* Mn3Al5 (I4/mmm): DFT-r2SCAN spectral width of the hyperbolic region 0.00 eV, C* value in CIELAB colour space 3, L* 80.1, a* -1, CIELAB b* 3, lowest principal plasma energy 3.47 eV
* Sc4SbS2 (Cmcm, No. 63): DFT-r2SCAN spectral width of the hyperbolic region 0.00 eV, C* value in CIELAB colour space 12, L* 72, a* 0.00, CIELAB b* 12, lowest principal plasma energy 1.79 eV
* HfSF (P213, No. 198): DFT-r2SCAN spectral width of the hyperbolic region 0.00 eV, C* value in CIELAB colour space 3, L* 44, a* 3, CIELAB b* 1, solar absorptance of a flat surface 69 %
* Ru7IrO16 (Immm, No. 71): DFT-r2SCAN spectral width of the hyperbolic region 0.00 eV, C* value in CIELAB colour space 22, L* 63, a* 14, CIELAB b* 17, lowest principal plasma energy 2.30 eV
* ScPdSi (Pnma, No. 62): DFT-r2SCAN spectral width of the hyperbolic region 0.00 eV, C* value in CIELAB colour space 4, L* 75, a* 1, CIELAB b* 4, lowest principal plasma energy 2.42 eV
* 1T-TaS2: DFT-r2SCAN spectral width of the hyperbolic region 0.29 eV, C* value in CIELAB colour space 22, L* 71, a* -3, CIELAB b* 21, lowest principal plasma energy 2.17 eV